At the HSE06+D3(BJ) level, PbCl$_{4}$ (C2/c) (3 GPa) shows a calculated smallest direct gap of 2.818 eV.